manganese vanadium oxide Mn₃VO₆ in #164 by r2SCAN+U (remark: the magnetic order is undecided) -> net moment per formula unit 4.21 μB
manganese titanium selenide Mn₂TiSe₄ in #2 by HSE06 (remark: another spin order may be lower) -> M_tot 10.00 μB per formula unit
Ga₃GeTe₂ in #160 by r2SCAN+rVV10 -> magnetic moment 0.00 μB per formula unit
Ag₁₅Ge₂P₁₅N₃₂ in #1 by r2SCANh -> magnetic moment per formula unit 0.00 μB
Cs2HfW(CN)6 in Fm-3m by r²SCAN -> magnetic moment 0.00 μB per formula unit
bismuthinite (Bi2S3) in Pnma by vdW-DF-cx -> total magnetic moment 0.00 μB/formula unit
Zn3Be3Se4S2 in Cm by r²SCAN -> net magnetic moment 0.00 μB/formula unit
manganese nickel nitride (Mn₃NiN) in #115 by r²SCAN -> net magnetic moment per f.u. 0.00 Bohr magnetons
gallium selenide Ga₇Se₁₀ in #155 by r2SCAN+rVV10 -> M_tot 0.00 μB per formula unit
CdSiBi₂ in #122 by r2SCAN+rVV10 -> net magnetic moment per f.u. 0.00 Bohr magnetons
V2BrCl3 in Pmmn by r2SCAN+rVV10 -> net moment per formula unit 0.00 μB
magnesium cobalt oxide Mg₄Co₆O₁₃ in #42 by r²SCAN -> M_tot 0.00 μB per formula unit
potassium sodium protactinium selenide K₄NaPa₃Se₈ in #166 by r2SCAN+rVV10 -> magnetic moment 4.0 μB/formula unit
SnMoN2S in P3m1 by r²SCAN -> magnetic moment per formula unit 0.00 μB
TiTaV2C4 in I4/mmm by r²SCAN -> magnetic moment per formula unit 0.00 μB
Ag2HgSnSe2S2 in C2 by HSE06+D3 -> magnetic moment 0.00 μB/formula unit
yttrium molybdenum oxide YMoO₃ in #62 by LDA (remark: not the ground state) -> magnetic moment 0.86 μB per formula unit
Zr2MoBCN in Cmcm by r²SCAN -> net moment per formula unit 0.00 μB
MnPt₂Be intermetallic in #139 by r²SCAN -> total magnetic moment per formula unit 0.00 μB
olivine-type Ca₂SiSe₄ by r²SCAN -> total magnetic moment per formula unit 0.00 μB
zinc beryllium rhenium nitride ZnBe₃ReN₅ in #4 by r2SCAN+rVV10 -> net moment 0.00 μB/formula unit
thallium iridium selenide TlIrSe₂ in #166 by r2SCAN+rVV10 -> total spin moment 0.00 μB per formula unit
Mg₈Cu₂AgIn₃ intermetallic in #65 by r²SCAN -> magnetic moment per formula unit 0.00 μB
manganese disulfide (MnS₂) in #227 by PBE -> magnetic moment 2.94 μB/formula unit